With PET-MAD-S 1.6 (machine-learned potential), we obtain for Zr2ZnAl [I4/mmm] a Hill shear modulus of 46.62 GPa, an E_Hill of 121.4 GPa, an elastic stiffness coefficient c11 of 148.9 GPa, an elastic stiffness coefficient c12 of 70.32 GPa, an elastic stiffness coefficient c13 of 86.33 GPa and an elastic stiffness coefficient c33 of 133.7 GPa. Calculations on Cs2SCl4IBr [I4mm] with PET-MAD-S 1.6 (machine-learned potential) yield a Hill shear modulus of 6.46 GPa, an E_Hill of 16.19 GPa, a VRH Poisson's ratio of 0.254, a longitudinal wave speed cL in a polycrystal of 2.325 km s⁻¹, a polycrystalline transverse sound velocity of 1.336 km s⁻¹ and a Debye characteristic temperature from elastic data of 137.8 K. With PET-MAD-S 1.6 (machine-learned potential), we obtain for Al3BAs3P [Cm, monoclinic] a Hill shear modulus of 54.49 GPa, an E_Hill of 133.5 GPa, a max. Γ phonon freq. (computed cell) of 627.2 cm^-1, a ΔH_mix relative to Al3BAs4 (Cm) and Al3BP4 (Cm) of -10.22 meV atom⁻¹, a VRH Poisson's ratio of 0.225 and a Vickers hardness HV from an empirical formula of 8.227 GPa. Calculations on ZrAlAgTe4 [I-4, tetragonal] with MACE-MPA-0 (machine-learned potential) yield a Hill shear modulus of 5.62 GPa, an E_Hill of 14.62 GPa, an elastic stiffness coefficient c11 of 16.06 GPa, an elastic stiffness coefficient c12 of 6.02 GPa, an elastic stiffness coefficient c13 of 12.66 GPa and an elastic stiffness coefficient c33 of 26.38 GPa.